{"compound": "Sr3Pd3Ga2Sn", "space_group": "Ima2, no. 46", "method": "SevenNet-l3i5 (machine-learned potential)", "unit cell volume [Å³]": 851.0, "number of atoms in the cell": 36}
{"compound": "Ag3CuAu2Sn2", "space_group": "Amm2, no. 38", "method": "SevenNet-0 (machine-learned potential)", "cell volume V [Å³]": 300.2, "number of formula units Z": 2}
{"compound": "BeHgZn8Se6Te4", "space_group": "C2, no. 5", "method": "SOGGA", "unit-cell volume [Å³]": 968.2, "number of formula units Z": 2}
{"compound": "CaB2O4", "space_group": "C2, no. 5", "method": "r2SCAN meta-GGA", "unit-cell volume [Å³]": 153.0, "number of atoms in the cell": 14, "volume per atom [Å³]": 10.93}